First-principles data

Compound & Case & Theory & Directionally averaged κ$_L$ at 300 K from the r2SCAN phonon BTE with one element's mass altered [W/mK] & r2SCAN Boltzmann-transport lattice thermal conductivity κ$_l$ along the best-conducting direction at 300 K after mass substitution on one element [W/mK] & Smallest principal component of the lattice thermal conductivity tensor at 300 K from the Boltzmann transport equation with r²SCAN and a modified mass for one element [W/mK] & κ$_{lat}$ anisotropy ratio (max/min) at 300 K from the r2SCAN phonon BTE with mass substitution on a single element & r2SCAN BTE isotope-pure κ$_{ph}$ at T = 300 K, averaged over directions, with one element assigned a different mass [W/mK] & Average frequency-normalised phonon broadening at 300 K from Boltzmann transport in r2SCAN with a modified mass for one element [%] \\
\hline
wurtz-stannite Ag$_2$CdGeS$_4$ & temperature: 300, mass of: Ag, mass: 6.9 & Boltzmann equation in r2SCAN, with Ag's mass set to 6.9 & 1.63 & 1.95 & 1.19 & 1.63 & 1.64 & 6.21 \\